DFT results

monoclinic Lu7CoW8O32 [C2] was studied in r²SCAN+U, where its magnetic moment per formula unit equals 1.00 μB.

perovskite KMgH3 was studied in HSE06+D3, where its magnetic moment per formula unit equals 0.00 μB.

hexagonal UPtSn [P-62m] was studied in AM05+SOC (remark: other calculations of this phase find no net moment), where its magnetic moment per formula unit equals 2.09 μB.

Within r2SCAN, orthorhombic Sc4Mg2NiSi3 [Amm2] is found to have a magnetic moment per formula unit of 0.00 μB.

NiAs-type CrTe was studied in vdW-DF-cx, where its magnetic moment per formula unit equals 3.90 μB.

Within r2SCAN, orthorhombic Cr2NiPt6 [Fmmm] is found to have a magnetic moment per formula unit of 0.00 μB.

Within PBE+U, tetragonal Gd8BiSb5 [I-4] (remark: another spin order may be lower) is found to have a magnetic moment per formula unit of 61.96 μB.

NaSc4Se5 [R3m] was studied in PBEsol, where its magnetic moment per formula unit equals 0.00 μB.

tetragonal PaCl4F [I4/m] was studied in r²SCAN+rVV10, where its magnetic moment per formula unit equals 0.00 μB.

monoclinic Mg2V3O8 [C2/m] was studied in WC (remark: other calculations of this phase find no net moment), where its magnetic moment per formula unit equals 1.00 μB.

rhombohedral MnRu2Sn [R-3m] was studied in rev-vdW-DF2, where its magnetic moment per formula unit equals 0.00 μB.

Within r2SCAN, orthorhombic Au2HfO5 [Pmn2_1] is found to have a magnetic moment per formula unit of 0.00 μB.

trigonal InCrSn2Se6 [P-31m] was studied in r²SCAN+rVV10, where its magnetic moment per formula unit equals 0.00 μB.

Within revTPSS, rhombohedral ScTa2CN2 [R-3m] is found to have a magnetic moment per formula unit of 0.00 μB.

Within r2SCAN, rhombohedral CeMgSi2Te6 [R3] is found to have a magnetic moment per formula unit of 0.00 μB.

PtN2 [Pa-3] was studied in r²SCAN+rVV10, where its magnetic moment per formula unit equals 0.00 μB.

Within r2SCAN, orthorhombic Na2NiRuAs2 [Ibam] is found to have a magnetic moment per formula unit of 0.00 μB.

tetragonal Co4Al4SiGe3 [I4mm] was studied in PBEsol (remark: another spin order may be lower), where its magnetic moment per formula unit equals 1.49 μB.

Within r²SCAN+rVV10, HfTe4 [P21/m] is found to have a magnetic moment per formula unit of 0.00 μB.

Within PBE, ScZrCuZn [F-43m] is found to have a magnetic moment per formula unit of 0.91 μB.

Within r2SCAN, tetragonal GdGa6 [P4/nbm] is found to have a magnetic moment per formula unit of 0.00 μB.

Within r²SCAN+U, tetragonal K2Ni3F12 [P-4m2] (remark: the magnetic order is undecided) is found to have a magnetic moment per formula unit of 2.81 μB.

monoclinic YbReSi2O7 [C2] was studied in r2SCAN, where its magnetic moment per formula unit equals 0.00 μB.

tetragonal CeNi2B2C [I4/mmm] was studied in r2SCAN, where its magnetic moment per formula unit equals 0.54 μB.